First-principles data

Cs<sub>3</sub>TmS<sub>3</sub> [C2/m, No. 12] | PBEsol, with the gap widened to HSE06's (remark: 4f levels left out) | high-frequency dielectric constant with the band gap corrected to the HSE06 value: 3.2 | ε<sub>static</sub> (E<sub>g</sub> widened to the HSE06 value): 8.3
ZrCu3Ge2 [C2/m] | DFT-r2SCAN | electron occupation of the 4p subshell per germanium atom: 3.3 | occupied Ge 4p band centre relative to E<sub>F</sub>: -3.91 eV
Mn<sub>3</sub>FeO<sub>8</sub> [R-3m, No. 166] | r²SCAN+U+rVV10 | compression modulus: 80 GPa
Mg2HgSe3 [Cc], Li on Hg's site | DD-RSH-CAM (remark: further charges may be stable) | transition level ε(−1/+1) measured from the VBM: 0.55 eV | transition level ε(−1/+1) measured down from the CBM: 2.28 eV
HgCd<sub>3</sub>Se<sub>4</sub> [P-43m, No. 215] | r²SCAN + SOC (remark: The undoped crystal's own electrons and holes change the coefficient by 10 μV/K or more up to 10¹⁸ per cm³ at 600 K and up to 10¹⁹ at 900 K, and the second set's often at heavier doping and lower temperature too. Those values, of which some even have their sign reversed, hang on the gap, and on giving electrons and holes the same relaxation time. r2SCAN usually makes a gap too narrow. HSE06 gives these bands a gap of 0.94 eV) | intrinsic Seebeck coefficient at 300 K: -681 μV K⁻¹ | intrinsic Seebeck coefficient at 600 K: -334 μV K⁻¹ | intrinsic Seebeck coefficient at 900 K: -217 μV K⁻¹
La3Zn9Ga2 [Immm] | DFT-r2SCAN | plasma energy: 3.39 eV | rms Fermi velocity ⟨v_F²⟩^(1/2): 3.94 ×10⁵ m/s | electrical resistivity times electron MFP: 18.5 ×10⁻¹⁶ Ω m² | ω<sub>p</sub>,min: 2.81 eV | highest plasma frequency ω<sub>p</sub> in any direction: 3.80 eV | best-axis ρλ: 14.7 ×10⁻¹⁶ Ω m²
La<sub>2</sub>YScS<sub>6</sub> [P2<sub>1</sub>/c, No. 14] | DFT-r2SCAN | electric field gradient V<sub>zz</sub> at Sc: 1.33 ×10²¹ V/m² | η of the EFG at Sc: 0.70 | magnitude of e²qQ/h at the Sc site: 7.10 MHz | Sc NQR frequency ν<sub>NQR</sub> (highest line): 1.44 MHz
ScTiSnC [P63mc] | DFT-r2SCAN | (ρλ)_max (worst transport axis): 151 ×10⁻¹⁶ Ω m²